LiNiF3 [R-3, rhombohedral] by r²SCAN+U => cell volume V (hexagonal axes, 30 atoms) 309.3 Å³
Sr2ZrTiO6 [P4mm, tetragonal] by DFT (PBE) => conventional cell volume 135.4 Å³, number of formula units Z 1
ScGaN2 [R-3m] by PET-OMat-S+D3(BJ) (machine-learned potential) => unit cell volume (hexagonal axes, 12 atoms) 124.7 Å³
ordered Cd0.5Zn0.5Te [P-4m2, tetragonal] by DFT (PBEsol) => conventional cell volume (4 atoms) 123.9 Å³
Cr4C3 [Pm-3m, cubic] by r2SCAN meta-GGA => unit cell volume 68.11 Å³, number of formula units Z 1
(NH4)4HgBr6 [P4/mnc, tetragonal] by r²SCAN+rVV10 => cell volume V (Z = 2) 713.9 Å³
MgZr4C2N3 [Immm, orthorhombic] by r2SCAN meta-GGA => unit cell volume 244.6 Å³, number of atoms in the cell 20, volume per atom 12.23 Å³
SrPbLaTaO6 [Cm, monoclinic] by OFR2 => unit cell volume 302.7 Å³, number of formula units Z 2, volume per atom 15.13 Å³
ZnBe2N2 [P2/m, monoclinic] by r2SCAN meta-GGA => unit cell volume (10 atoms) 82.00 Å³, volume per atom 8.200 Å³
SrIrRhO6 [P312, trigonal] by MS-PBEl (remark: doubtful) => unit cell volume 128.5 Å³, number of formula units Z 1
lutetium digermanate (Lu2Ge2O7) [C2/m, monoclinic] by AM05 => volume of the conventional unit cell (Z = 2) 301.8 Å³
delta-WN [P-6m2] by r2SCAN meta-GGA => unit cell volume (Z = 1) 20.50 Å³
Ni2NBr [P-4m2, tetragonal] by PET-MAD-S 1.6 (machine-learned potential) (remark: doubtful: it relaxed to a cell whose proportions differ from the given one's by over 8%) => unit cell volume (Z = 1) 57.10 Å³
AsS2 [P-3m1, trigonal] by rev-vdW-DF2 => unit cell volume 59.90 Å³, number of formula units Z 1, volume per atom 19.97 Å³
BaScSn [I4/mmm] by r2SCAN meta-GGA => unit cell volume (Z = 4) 414.5 Å³, volume per atom 34.54 Å³
zirconium(IV) telluride (ZrTe2) [Pa-3, cubic] by DFT (PBEsol) => unit cell volume 351.8 Å³, number of atoms in the cell 12
TiVGeC [P63mc, hexagonal] by r2SCAN meta-GGA => unit cell volume 99.92 Å³, number of atoms in the cell 8, volume per atom 12.49 Å³
CuCd2AlTe4 [Pmn21, orthorhombic] by r²SCAN+rVV10 => unit cell volume (Z = 2) 490.2 Å³
SrPtNi [Imma, orthorhombic] by SevenNet-0 (machine-learned potential) => volume of the unit cell 225.5 Å³, number of atoms in the cell 12
B4Se4ClF3 [Amm2, orthorhombic] by r²SCAN+D4 => volume of the unit cell (24 atoms) 529.5 Å³, volume per atom 22.06 Å³
LuRu2P2 [I4/mmm, tetragonal] by r2SCAN meta-GGA => unit cell volume (10 atoms) 151.2 Å³
Mg3ZnO4 [Cmmm, orthorhombic] by DFT (PBEsol) => unit cell volume 151.1 Å³, number of formula units Z 2
K2HfWO6 [Fm-3m] by HSE06 hybrid DFT => cell volume (40 atoms) 513.7 Å³
PbSe [Cmcm] by r²SCAN+rVV10+SOC => volume of the conventional unit cell 226.9 Å³, number of atoms in the cell 8, volume per atom 28.36 Å³
Ca2AgWO6 [P1, triclinic] by r2SCAN meta-GGA => cell volume V 131.6 Å³, number of formula units Z 1, volume per atom 13.16 Å³
Be11SiB2C4 [P-4m2, tetragonal] by r2SCAN meta-GGA => unit cell volume (Z = 1) 132.1 Å³
Sc3Al5O12 [Ia-3d] by r2SCAN meta-GGA => unit cell volume 1590 Å³, number of formula units Z 8
La4Ga2Pb3Ge3 [C2, monoclinic] by DFT (PBEsol) => unit cell volume (Z = 2) 637.7 Å³, volume per atom 26.57 Å³
Fe5Co3Ni2 [C2/m, monoclinic] by DFT (PBEsol) => volume of the unit cell 219.3 Å³, number of atoms in the cell 20
lithium chromite (LiCrO2) [C2/m, monoclinic] by rigid-ion Morse (force field) => conventional cell volume (8 atoms) 70.35 Å³
NiZn2Al [Cmcm, orthorhombic] by r2SCAN meta-GGA => unit cell volume 2098 Å³, number of atoms in the cell 160, volume per atom 13.11 Å³
TaCoSn [P-62m] by PET-OMat-S (machine-learned potential) => volume of the unit cell (9 atoms) 147.7 Å³, volume per atom 16.41 Å³